Calculated properties

Sn3O4 [Pccn] / r2SCAN / cell volume V (28 atoms) 495.6 Å³
Pb2SnGeAs4 [I-4] / LDA / volume of the unit cell 415.1 Å³ / number of formula units Z 2
LaWN3 [Cmcm] / r2SCAN / cell volume 306.3 Å³ / number of formula units Z 4 / volume per atom 15.32 Å³
CsCuI3 [P6_3/mmc] / PBEsol / unit-cell volume (Z = 2) 348.4 Å³ / volume per atom 34.84 Å³
RbMnCrS2 [Cccm] / r2SCAN / unit cell volume (Z = 8) 889.2 Å³ / volume per atom 22.23 Å³
Sc2PoS2 [Immm] / r2SCAN+rVV10 / volume of the conventional unit cell (Z = 2) 256.0 Å³ / volume per atom 25.60 Å³
Ti3VRu8Ni4 [I4/mmm] / HSE06 / cell volume V (Z = 2) 409.9 Å³
Sc2Ni2GeSi [P-6m2] / PET-OMat-S (machine-learned potential) / cell volume 92.17 Å³ / number of formula units Z 1 / volume per atom 15.36 Å³